crystal & space group & theory & remark & total magnetic moment [μB/formula unit] \\
\hline
tetragonal Sc-Ti-In compound Sc3TiIn4 & I4/mmm, #139 & PBEsol+SOC & another spin order may be lower & 1.43 \\
monoclinic strontium scandium indium antimonide Sr3ScInSb4 & Cm, #8 & r2SCAN & - & 0.00 \\
tetragonal Co-Pt-In compound CoPt12In3 & P4/mmm, #123 & r2SCAN & - & 3.55 \\
Nb5Co4Ge & C2/m & r2SCAN & the magnetic order is undecided & 0.00 \\
cubic Ti-Ru-Rh-Sn compound TiRuRhSn & F-43m, #216 & r2SCAN & - & 1.0 \\
monoclinic Nb-Mo compound NbMo4 & C2/m, #12 & r2SCAN & - & 0.00 \\
Sc6NiTe2 & P-62m & r2SCAN & the magnetic order is undecided & 0.68 \\
trigonal Sc2NCl2 & P-3m1, #164 & rev-vdW-DF2 & - & 0.00 \\